Compound & Space group & Functional & Result \\
\hline
Sc$_2$CSb & #194 & DFT (r2SCAN) & unit-cell volume 144.0 Å³; number of formula units Z 2 \\
MnPtO3 & R-3 & DFT (r2SCAN) & unit cell volume (hexagonal axes, 30 atoms) 341.2 Å³ \\
Y$_6$CoSb$_2$ & #189 & DFT (r2SCAN) & unit cell volume (Z = 1) 242.3 Å³ \\
HfMn$_2$Zn$_3$ & #123 & HSE03 & conventional cell volume (Z = 1) 98.52 Å³ \\
Pt$_3$S$_2$Se$_2$Te$_2$ & #156 & rev-vdW-DF2 & cell volume V (9 atoms) 196.3 Å³ \\
BeZr4Ta2Br12 & P-1 & r²SCAN+rVV10 & cell volume (19 atoms) 493.1 Å³ \\
SrPdH$_4$ & #71 & DFT (r2SCAN) & conventional cell volume 148.2 Å³; number of atoms in the cell 12 \\
Cu2CdSiSe3Te & Cm & DFT (r2SCAN) & unit cell volume (16 atoms) 380.2 Å³ \\
Y3GaTe2 & C2/m & r²SCAN+rVV10 & unit-cell volume (24 atoms) 679.0 Å³ \\
TaPtSe$_3$Te & #8 & r²SCAN+D3(BJ)-ATM & unit-cell volume (12 atoms) 286.6 Å³; volume per atom 23.89 Å³ \\
CdAl2O4 & P-42m & hybrid DFT (HSE06) & conventional cell volume 92.21 Å³; number of atoms in the cell 7 \\
BeZnSeTe & #25 & r²SCAN+D3(BJ) & volume of the unit cell (Z = 1) 88.97 Å³ \\
ScInGa$_4$Al$_2$N$_8$ & #119 & PET-OMAD-S (machine-learned potential) & unit-cell volume 382.9 Å³; number of formula units Z 2 \\
CsRbBi2 & P212121 & DFT (r2SCAN) & cell volume 785.9 Å³; number of formula units Z 4 \\
CsSbP2O8 & P-3 & DFT (PBEsol) & unit-cell volume (Z = 1) 187.8 Å³ \\
monoclinic ZrO$_2$ & - & MACE-MPA-0 (machine-learned potential) & conventional cell volume 147.7 Å³; number of formula units Z 4 \\
BiSn$_3$Te$_4$ & #166 & r²SCAN+rVV10 & volume of the unit cell (hexagonal axes) 763.7 Å³; number of atoms in the cell 24 \\
CuAu-ordered InGaP2 & P-4m2 & PBEsol+D3 & volume of the unit cell 89.97 Å³; number of atoms in the cell 4 \\
In$_3$AlP$_2$As$_2$ & #8 & DFT (PBEsol) & cell volume 812.1 Å³; number of formula units Z 4; volume per atom 25.38 Å³ \\
Mg$_3$Y$_3$AuSi$_2$ & #189 & r²SCAN-L & volume of the unit cell 192.6 Å³; number of formula units Z 1; volume per atom 21.40 Å³ \\
Nb$_3$VAu$_2$ & #38 & DFT (PBEsol) & cell volume (Z = 2) 197.5 Å³ \\
ilmenite-type MgSnO$_3$ & #148 & SevenNet-l3i5 (machine-learned potential) & cell volume (hexagonal axes) 352.2 Å³; number of formula units Z 6 \\
Sc$_3$Ge & #62 & DFT (r2SCAN) & cell volume V 356.2 Å³; number of formula units Z 4; volume per atom 22.26 Å³ \\
Sr$_7$Ge$_2$Te$_2$S$_7$ & #31 & DFT (r2SCAN) & cell volume 997.9 Å³; number of atoms in the cell 36 \\